Computed values

Within r²SCAN+U, K6Ni5F24 (R-3m) is found to have a cell volume (hexagonal axes, 105 atoms) of 1461 Å³.
orthorhombic YbNiAl<sub>2</sub> (Cmcm) was studied in DFT (r2SCAN), where its cell volume (16 atoms) equals 281.3 Å³.